{"compound": "Zr₂WPt", "space_group": "P4/mmm", "method": "r²SCAN", "product of resistivity and electron mean free path along the least favourable axis [×10⁻¹⁶ Ω m²]": 19.6}
{"compound": "Ta5Ru3", "space_group": "Cmmm", "method": "HSE06", "lowest zone-center optical phonon frequency (negative if imaginary) [cm-1]": 91.88}